{"formula": "orthorhombic HgCdS2", "sg": "Pmn21", "case": "S-on-Cd antisite (S(Cd))", "xc": "HSE06", "remark": "further charges may be stable", "trap level Et − Ev (+/2+) [eV]": 0.11, "trap depth Ec − Et (+/2+) [eV]": 1.13, "trap level Et − Ev (0/+) [eV]": 0.84, "trap depth Ec − Et (0/+) [eV]": 0.40}
{"formula": "Y3Mg3PdSi2", "sg": "P-62m", "xc": "r²SCAN", "intensity reflection coefficient at 450 nm [%]": 52, "intensity reflection coefficient at 550 nm [%]": 49, "intensity reflection coefficient at 633 nm [%]": 49, "intensity reflection coefficient at 650 nm [%]": 50}
{"formula": "monoclinic SrZn2(AsO4)2", "sg": "P21/c", "case": "Mn at the Zn position (Mn(Zn)), reduced coordinates (0.43, 0.07, 0.72), position 4e", "xc": "r2SCAN with HSE06 band edges", "remark": "further charges may be stable", "ZPL energy for electron capture by the +2 charge state [eV]": 4.01, "reorganization energy for electron capture by the q = +2 defect [eV]": 1.27, "mean phonon energy of the q → q − 1 electron-capture transition with q = +2 [meV]": 81, "lower bound on the Huang–Rhys factor S for electron capture in charge state +2": 15.7, "classical electron capture barrier ΔEb (initial charge +2) [eV]": 1.47, "free-to-bound emission peak (radiative electron capture, initial q = +2) [eV]": 2.74}
{"formula": "hexagonal titanium(10-10) on top of orthorhombic rubidium pentasulfide (001)", "xc": "r2SCAN+rVV10", "remark": "this method failed a lab check: work of separation", "interface separation energy [J/m^2]": 4.49}
{"formula": "BaAgIn2Sn", "sg": "I4mm", "xc": "r²SCAN", "shear modulus [GPa]": 23.2, "elastic modulus (E) [GPa]": 59.7, "Poisson ratio": 0.29, "density [g cm⁻³]": 6.92, "B [GPa]": 46.2, "universal anisotropy index (5G_V/GR + KV/KR − 6)": 0.17}
{"formula": "Ga2As2STe5", "sg": "R3m", "xc": "rVV10", "lowest optical phonon frequency at Γ (imaginary shown as negative) [1/cm]": -43.28}
{"formula": "strontiofluorite (SrF2)", "case": "(111) facet", "experiment": "surface energy 0.356 J/m² (single crystal, (111) face, cleavage)", "xc": "r²SCAN", "E_surf [J/m^2]": 0.4}
{"formula": "monoclinic BaAgCrSe3", "sg": "P21/m", "xc": "r²SCAN", "computed energy gap [eV]": 0.7}
{"formula": "orthorhombic Ir2HfSi", "sg": "Cmcm", "xc": "r²SCAN", "plasma energy [eV]": 3.29, "RMS Fermi velocity [×10⁵ m/s]": 3.33, "ρ0 × λ [×10⁻¹⁶ Ω m²]": 17.2, "smallest principal plasma frequency [eV]": 2.39, "largest principal value of ωp [eV]": 4.53, "product of resistivity and electron mean free path along the most favourable axis [×10⁻¹⁶ Ω m²]": 10.2}
{"formula": "ZnPS3 on In2Se3-up", "xc": "r2SCAN+rVV10", "binding energy Eb [meV/Å²]": 12.8, "d_int [Å]": 3.50, "potential step due to the interface dipole [eV]": -0.0788}
{"formula": "hexagonal Mg2V3O8", "sg": "P63mc", "xc": "r2SCAN+U", "bulk modulus B0 [GPa]": 152}
{"formula": "orthorhombic NaAgO", "sg": "Cmme", "xc": "rev-vdW-DF2", "computed minimum vertical band gap [eV]": 1.152}